According to r2SCAN+D3(BJ)-ATM, tetragonal Cl2Cs2I2Mg (I4/mmm) (-1.5% uniaxial strain along [100]) has a low-frequency dielectric constant of 11.5. According to r2SCAN+rVV10, SeZn has a low-frequency dielectric constant of 9.3. When it is measured, the static permittivity is 9.2 (zincblende). At the r2SCAN and r2SCAN+rVV10 level, trigonal BaCd2P2 (P-3m1) shows a low-frequency dielectric constant of 19.0. According to r²SCAN, α-F4Hf has a low-frequency dielectric constant of 9.6.